| formula | symmetry | theory | remark | energy of mixing from BaS and BaO in the Fm-3m structure [meV/atom] |
|---|---|---|---|---|
| Ba<sub>4</sub>SO<sub>3</sub> | Pm-3m | PET-OMAD-S (machine-learned potential) | doubtful: the cell and its end members may not have kept one structure | 188.7 |